Calculated properties

At the HSE06 with spin-orbit coupling where it matters, averaged at 300 K level, Hg1 I3 Sb1 Zn2 [Pmm2] (carriers: both) shows a HSE06 mean hole effective mass m_h* of 0.40 m₀. According to HSE06, C1 Te3 Ti3 [P2_1/m] has a calculated bandgap energy of 0.00 eV.